GGA-PBEsol gives Al2 Ba1 O6 Ti1 [P4/mmm] a cell volume of 102.1 Å³ and a number of formula units Z of 1.